Crystal  Space group  Case  Theory  Remark  Result  measured
HfSnSi4CGe5  R3  -  DFT (PBEsol)  -  N(E) within ~0.4 eV of EF 0.450 states/eV per atom  -
CsCu2Mn3Te6  C2/m, no. 12  -  r2SCAN+rVV10  -  cesium electric field gradient (Vzz) 7.14 ×10²¹ V/m²; Cs quadrupolar asymmetry parameter ηQ 0.57; magnitude of e²qQ/h at the Cs site 0.593 MHz; frequency of the uppermost Cs NQR line 0.123 MHz; copper electric field gradient (Vzz) 1.18 ×10²¹ V/m²; Cu quadrupolar asymmetry parameter ηQ 0.57  -
palmierite-type Ba3Nb2O8  R-3m  O 1s core level  HSE06 hybrid DFT  -  BE relative to the VBM 526.00 eV  -
Cs3AmO2Cl4  C2/c, no. 15  -  r2SCAN+rVV10  -  calculated energy band gap 1.22 eV  -
cubic PbTiO3  -  -  r2SCAN+rVV10  -  D_calc 8.33 g/cm³; signed distance to the hull of all other phases (positive above) 19 meV/atom; E_coh per atom 5.90 eV atom⁻¹  PbTiO3 (macedonite, tetragonal perovskite, P4mm): density 7.82 g/cm³
Li3Pm3ZrSe8  R-3m, no. 166  -  r2SCAN+rVV10  -  enthalpy of formation -1.85 eV atom⁻¹  -
NiAl5  P4/mmm, no. 123  -  r2SCAN meta-GGA  -  wavelength at the reflectance minimum 700 nm; reflectance at the local minimum of the reflection spectrum 78 %  -
KCoFe2Br8  P1, no. 1  -  r2SCAN+U+rVV10  -  magnetic moment per atom 0.50 Bohr magnetons per atom  -
YMg7Zn5  Imm2, no. 44  -  r2SCAN meta-GGA  -  PDOS(EF) of yttrium 4d orbitals per eV per atom of Y 0.86; PDOS(EF) of zinc 3d orbitals per eV per atom of Zn 0.005  -
ZrTiPd2Si4  Pm, no. 6  -  PET-OMat-S (machine-learned potential)  -  average volume per atom 15.7 A^3/atom  -
Nd2N  R-3m, no. 166  -  r2SCAN meta-GGA  4f moments left out  magnetic moment per atom 0.23 Bohr magnetons per atom  -
Al2Se5  I4/m, no. 87  -  DFT-LDA  -  enthalpy of formation -0.57 eV atom⁻¹  -
Hf2TiN2  C2/m, no. 12  -  r2SCAN meta-GGA  -  C46 -5.3 GPa  -
Ag2ClF2  Fddd, no. 70  -  HSE06 hybrid DFT  -  calculated energy band gap 0.90 eV  -
C7H7LaN2O8  P-1, no. 2  -  r2SCAN+rVV10 shifted to the HSE06 gap  -  direct absorption edge (α = 1 μm⁻¹) 4.51 eV; calculated offset of the absorption onset above the band gap 0.10 eV; direct absorption edge (α = 10 μm⁻¹) 5.11 eV; coefficient of direct absorption for 589 nm light 0.00 per μm; η_max of an ideal 0.5 μm thick solar cell (direct transitions only) 0.0 %  -
ThS2Br2  P-1, no. 2  -  r2SCAN+rVV10  -  electron effective mass m* (in-plane) 18 m0; electron effective mass mn* (density of states) 13 m0; effective density of states at the conduction band edge at 300 K 1.2e+21 cm⁻³; gap to the next-higher conduction band 0.25 eV; effective mass (holes) 4.6 m0; hole mass mh along the layers 5.8 m0  -
C6H2I2N2O  P212121  -  TASK  doubtful  average electron effective mass 7.23 m0  -
Tb2Ni2Al  Immm, no. 71  -  r2SCAN meta-GGA  -  imaginary part of the interband dielectric function at 3 eV 11; imaginary part of the interband dielectric function at 5 eV 5.8  -
LiPdPb  P63/mmc, no. 194  -  r2SCAN meta-GGA  -  average volume per atom 18.8 A^3/atom  -
Ba2Cu3AuAs4  P-4m2, no. 115  -  r2SCAN meta-GGA  -  C11 105 GPa; C12 63.4 GPa; C13 55.8 GPa; C33 114 GPa; C44 45.5 GPa; C66 27.9 GPa  -
Ca2Ir2ZnGe3  Cm  -  r2SCAN meta-GGA  -  PDOS(EF) of calcium 3d orbitals per eV per atom of Ca 0.31; PDOS(EF) of iridium 5d orbitals per eV per atom of Ir 0.47; PDOS(EF) of zinc 3d orbitals per eV per atom of Zn 0.013; PDOS(EF) of germanium 4s orbitals per eV per atom of Ge 0.041; PDOS(EF) of germanium 4p orbitals per eV per atom of Ge 0.37  -
HfSn2GeO8  Pmmm  -  r2SCAN meta-GGA  -  calculated minimum direct band gap 1.998 eV  -
BaAg2GeSe3S  P1, no. 1  -  r2SCAN+rVV10  -  bulk modulus divided by modulus of rigidity 2.49; speed of longitudinal sound waves 3.37 km/s; transverse wave speed cT 1.73 km/s; mean sound speed 1.93 km/s; Debye temp. 195 K; amorphous limit of the lattice thermal conductivity 0.44 W m⁻¹ K⁻¹  -
Pb2Bi2Cu2O4TeSe  P4mm, no. 99  -  r2SCAN+rVV10  -  work function difference ΔΦ between the two faces of a free-standing layer 0.18 eV  -